Task: estimate the DFT-PBE result for intermetallic KAu (Cmcm, No. 63).
Answer: density 5.77 g/cm³, energy above competing phases -21 meV/atom and cohesive energy 2.27 eV/atom

Task: estimate the DFT (r2SCAN) result for wurtz-stannite Li₂CdGeS₄.
Answer: electronic permittivity by r2SCAN 4.55

Task: estimate the DFT (r2SCAN) result for HgBrCl (Pnma, No. 62).
Answer: electronic permittivity by r2SCAN 3.96

Task: estimate the DFT (r2SCAN) result for LiIn (Pm-3m).
Answer: electron-phonon coupling constant λ 0.716 and electrons' mean free path at 300 K 8.393 nm

Q: What does DFT (r2SCAN) give for K2TlSbI6 (R3)?
A: The computed band gap is 1.82 eV.

Task: estimate the PBE0 result for Si₃O₄BrCl₃ (C2, No. 5).
Answer: computed least direct gap 7.58 eV and density 1.73 g/cm³

Q: What does r²SCAN+rVV10 give for strontium titanium chloride (SrTiCl₆) (R3̄, No. 148)?
A: The net moment is 0.00 μB per atom.

Q: What does DFT (r2SCAN) give for intermetallic Ca₃YNi₆ (Cm, No. 8)?
A: The net moment is 0.00 μB per atom.